| crystal | symmetry | system | method | result |
|---|---|---|---|---|
| Sn₂GaBa₃O₉ | P3̄m1 | - | DFT (r2SCAN) | magnetic transition temperature (MFA) 115 K; ΘCW 115 K; magnon bandwidth W 532 meV |
| GeVTe₄ | Cmc2₁ | - | r2SCAN+rVV10 | in-plane me* 1.1 m_e; electron density-of-states effective mass 1.9 m_e; conduction band effective density of states Nc at 300 K 6.5e+19 cm⁻³; energy difference from the first conduction band to the next with the same spin 0.05 eV; effective mass of holes 1.1 m_e; in-plane effective mass of holes 0.73 m_e |
| NaAgC₅O₅·2H₂O | Pbcm | - | r2SCAN+rVV10 shifted to the HSE06 gap | computed excess of the optical onset over the energy gap 0.24 eV; direct optical absorption onset E_onset at 10 μm⁻¹ 2.86 eV; direct absorption coefficient at 589 nm 0.00 per μm; ideal PCE at 0.5 μm absorber thickness (direct transitions only) 8.4 % |
| AlAmTeO6 | P-31c | - | DFT (r2SCAN) | magnitude of the Am spin magnetic moment with spin-orbit coupling 5.33 μB; net μ_spin (SOC) 5.85 μB per formula unit |
| hafnium oxide (010) (Pbca)/Ag₂BaSnSe₄(001) (I222) interface | - | - | r2SCAN+rVV10 with HSE06 band edges | VBO (HfO₂ − Ag₂BaSnSe₄) -4.36 eV; CBO (HfO₂ − Ag₂BaSnSe₄) 0.776 eV |
| A15 Nb3Al | Pm-3n | Ti substituting for Nb, 1 in 24 | DFT (PBEsol) | DOS near EF (about ±0.4 eV) 1.254 states/eV per atom |
| Ga₂In₃N₄As | R3m | uniaxially strained by +2.25% along [0001] | r2SCAN+SOC | DOS near EF (about ±0.2 eV) 0.052 states/eV per atom; total energy per atom referenced to zero strain 4.947 meV/atom; axial stress under uniaxial loading (tensile positive) 4.531 GPa |
| Ca5NbO6 | C2/m | +1.2% uniaxial strain along [100] | hybrid DFT (HSE06) | total energy per atom referenced to zero strain 1.189 meV/atom; axial stress under uniaxial loading (tensile positive) 2.458 GPa |
| La₅SrF₁₇ | Cm | - | r2SCAN with spin–orbit coupling | spin-splitting energy ΔE (VB) 0.00 meV; spin splitting of the conduction band 11 meV |
| GaMgAgTe₃ | I4̄2d | - | DFT (r2SCAN) | shear modulus 16 GPa; E 42 GPa |
| GaCu₄Y₅ | P4/mmm | external pressure of 1 GPa | MACE-MPA-0 (machine-learned potential) | atomic volume 21.4 Å³/atom |
| Mo₃FeO₆ | Pc | start: HSE06 | G0W0 from HSE06 | Eg (G0W0/HSE06) 1.56 eV; spin-conserving Eg^dir (G0W0/HSE06) 1.59 eV; CBM spin splitting ΔE_CBM (G₀W₀/HSE06) 1.10 eV; VBM exchange splitting ΔEex (G₀W₀/HSE06) 0.17 eV |